HSE06 with spin–orbit coupling predicts that hole transport in trirutile LiNbWO6 has a thermoelectric power at 900 K and a carrier density of 1e+18 cm⁻³ of 732 uV/K, a thermoelectric power at 900 K and a carrier density of 1e+19 cm⁻³ of 533 uV/K, a thermoelectric power at 900 K and a carrier density of 1e+20 cm⁻³ of 336 uV/K and a thermoelectric power at 900 K and a carrier density of 1e+21 cm⁻³ of 143 uV/K.